DFT results

crystal, symmetry, system, method, result
TaVN2, Pmm2, on the lattice of TaNbN2, r²SCAN, calculated electronic band gap 0.0 eV
Mn2O4Sr, "Cmmm, #65", -, r²SCAN, volume 12 Å3/atom
Mn2GeS4, Pnma, -, HSE06, calculated direct band gap 2.15 eV
CaLaRuZn4, "P4/nmm, #129", -, r²SCAN+rVV10, principal component of the electric field gradient at the lanthanum nucleus 15.60 10²¹ V/m²; asymmetry parameter of the electric field gradient at the lanthanum site 0.00; position of the highest-frequency ¹³⁹La NQR line 16.65 MHz; ¹³⁹La QCC 77.70 MHz